crystal	symmetry	method	lattice thermal conductivity at 300 K by Slack's formula [W/(m K)]
NaMo3Se3	P6_3/m	Slack's formula on r2SCAN+rVV10's elastic constants	1.3
ZrOS	P213	Slack's formula on r2SCAN's elastic constants	6.02
CuBe4O4F	R-3m	Slack's formula on r2SCAN+U's elastic constants	22.5
ordered ZnSe0.5S0.5	P3m1	Slack's formula on r2SCAN+rVV10's elastic constants	5.84